formula  space group  system  functional  remark  result
monoclinic AgAuP3  C2/m, monoclinic  p-type conduction  r2SCAN + SOC  The undoped crystal's own electrons and holes change the coefficient by 10 μV/K or more up to 10¹⁸ per cm³ at 300 K, up to 10¹⁹ at 600 K and up to 10²⁰ at 900 K, and the second set's often at heavier doping and lower temperature too. Those values, of which some even have their sign reversed, hang on the gap, and on giving electrons and holes the same relaxation time. r2SCAN usually makes a gap too narrow. HSE06 gives these bands a gap of 0.56 eV  Seebeck coefficient (1e+18 cm⁻³ doping, 600 K) -49 μV/K; Seebeck coefficient (1e+19 cm⁻³ doping, 600 K) 187 μV/K; Seebeck coefficient (1e+20 cm⁻³ doping, 600 K) 131 μV/K; Seebeck coefficient (1e+21 cm⁻³ doping, 600 K) 57 μV/K
orthorhombic HfPd2Zn  Pmmn, orthorhombic  -  DFT-r2SCAN  -  imaginary part of the interband dielectric function at 0.5 eV 38; imaginary part of the interband dielectric function at 0.75 eV 29; imaginary part of the interband dielectric function at 1 eV 28; imaginary part of the interband dielectric function at 1.25 eV 20; imaginary part of the interband dielectric function at 1.5 eV 17; imaginary part of the interband dielectric function at 2 eV 18
ZnNiVO4  Imma  -  r2SCAN+U  -  convex hull distance ΔE_hull 0.0 meV atom⁻¹; theoretical density 5.46 g cm⁻³
tetragonal HfZrTi2O8  P-42m, tetragonal  -  DFT-HSE06  -  calculated lowest direct bandgap 4.042 eV; 50th-percentile optical transition energy 8.695 eV
Sc2Co3Ga  R-3m  at 5 GPa  DFT-r2SCAN  -  minimum optical phonon frequency ω_min at the Γ point (imaginary modes negative) 100.2 1/cm
MnFeCo2  Fm-3m  (100) surface  DFT-r2SCAN  -  γ_surf 2.6 J/m²
orthorhombic ZnBeS2  Pmn2_1, orthorhombic  -  DFT-HSE06  -  high-frequency dielectric constant 5.07; real part of the refractive index 2.25; Δn 0.028; normal-incidence reflectivity from ε_∞ 0.148; electronic dipole polarizability 9.26 Å³ per formula unit
rhombohedral CaUAs2  R-3m, rhombohedral  -  r2SCAN+rVV10  -  number of electrons in occupied 6d states per U atom 2.5; number of electrons in occupied 5f states per U atom 2.9; occupied U 5f band centre relative to the VBM -0.72 eV; number of electrons in occupied 4s states per As atom 1.5; occupied As 4s band centre relative to the VBM -10.15 eV; number of electrons in occupied 4p states per As atom 4.0
orthorhombic GdY7O12  I2_12_12_1, orthorhombic  -  r2SCAN and HSE06  -  high-frequency dielectric constant 3.53; ε_ion 9.18; real part of the refractive index 1.88; Δn 0.000; normal-incidence reflectivity from ε_∞ 0.093; electronic dipole polarizability 32.9 Å³ per formula unit
monoclinic Fe2InI8  Cm, monoclinic  -  r2SCAN+U+rVV10  -  electron effective mass 4.70 m₀
AgBiS2  R-3m  interstitial S, in the growth that favours it most  r2SCAN with HSE06 band edges  -  defect formation energy ΔH_D,q (q = +2, E_F = E_V) 1.38 eV; defect formation energy ΔH_D,q (q = +1, E_F = E_V) 1.20 eV; defect formation energy ΔH_D,q (q = 0, E_F = E_V) 1.03 eV; defect formation energy ΔH_D,q (q = -2, E_F = E_V) 3.35 eV
tetragonal VZnGa  P4/nmm, tetragonal  -  DFT-r2SCAN  metallic, and in good metals electrons carry most of the heat  B/G 1.71; longitudinal wave speed c_L 4.95 km s⁻¹; transverse wave speed c_T 2.84 km s⁻¹; average elastic wave velocity v_m 3.15 km s⁻¹; T_D 383 K; theoretical minimum κ_L 0.99 W/mK